Computed values

We ran the Bethe-Salpeter equation for an X-ray absorption spectrum (on r²SCAN's bands) on strontium hexafluorogermanate (No. 148) and found that its BSE absorption cross-section at the first F K-edge peak is 1.45 Mb.